{"formula": "ZnCu2CdO4", "sg": "P-42m, tetragonal", "xc": "DFT-HSE06", "remark": "another spin order may be lower", "magnetic moment [μB per formula unit]": 2.0}
{"formula": "MnCrCaP2", "sg": "I-4m2, tetragonal", "xc": "DFT-PBEsol", "remark": "other calculations of this phase find no net moment", "magnetic moment per formula unit [μB]": 3.02}
{"formula": "TiNa2TeO6", "sg": "P-31c, trigonal", "xc": "DFT-r2SCAN", "total magnetic moment per formula unit [μB]": 0.00}
{"formula": "Al2MgTe4", "sg": "R-3m, rhombohedral", "xc": "optB86b-vdW", "net moment [μB per formula unit]": 0.00}
{"formula": "Hf3C2", "sg": "Fddd, orthorhombic", "xc": "DFT-r2SCAN", "total magnetic moment per formula unit [μB]": 0.00}
{"formula": "Ti2Ta3N5", "sg": "P-6m2, hexagonal", "xc": "DFT (LDA)", "total spin moment [μB/formula unit]": 0.00}
{"formula": "Mo2PTe2", "sg": "R-3m, rhombohedral", "xc": "vdW-DF-cx", "total magnetic moment [μB/formula unit]": 0.34}
{"formula": "CeLi2Br6", "sg": "C2/m, monoclinic", "xc": "r2SCAN+rVV10", "total magnetic moment per formula unit [μB]": 0.00}
{"formula": "Co7Nb", "sg": "Fm-3m, cubic", "xc": "DFT-r2SCAN", "total spin moment per formula unit [μB]": 9.69}
{"formula": "VF2", "sg": "P2_12_12, orthorhombic", "xc": "r2SCAN+U", "remark": "the magnetic order is undecided", "magnetic moment per formula unit [μB]": 0.00}
{"formula": "NaCl-type MnN", "xc": "DFT-r2SCAN", "net moment per formula unit [μB]": 0.00}
{"formula": "Zn2Fe6C", "sg": "P4/mmm, tetragonal", "xc": "DFT-r2SCAN", "total spin moment [μB/formula unit]": 14.78}